Simulation summary

[r²SCAN+rVV10] La3BeCl3 (Pm-3m): cell volume V = 200.9 Å³, number of atoms in the cell = 7, volume per atom = 28.70 Å³
[DFT (LDA)] zinc-blende CuBr: cell volume V = 171.0 Å³, number of atoms in the cell = 8
[DFT-PBE] calcite CaCO3 (R-3c): cell volume V (hexagonal axes) = 381.4 Å³, number of formula units Z = 6
[rev-vdW-DF2] α-SnO (P4/nmm): cell volume V (4 atoms) = 71.67 Å³
[DFT (r2SCAN)] TaVMo2 (Pmma): cell volume V = 124.2 Å³, number of formula units Z = 2
[DFT (r2SCAN)] L10 AgAu: cell volume V (2 atoms) = 34.72 Å³
[DFT (r2SCAN)] BiZnF5 (P21/c): cell volume V = 397.6 Å³, number of formula units Z = 4
[DFT-PBEsol] Ti4AuGaC2 (P-6m2): cell volume V = 107.3 Å³, number of formula units Z = 1
[DFT (r2SCAN)] InNbCu4 (F-43m): cell volume V = 337.7 Å³, number of atoms in the cell = 24, volume per atom = 14.07 Å³
[DFT (LDA)] GePb5C2 (Pmm2): cell volume V (8 atoms) = 197.4 Å³
[DFT-PBEsol] GaAl2As3 (Immm): cell volume V (Z = 2) = 220.6 Å³
[MACE-MPA-0 (machine-learned potential)] CoRuNiSi6 (P3m1): cell volume V (9 atoms) = 124.3 Å³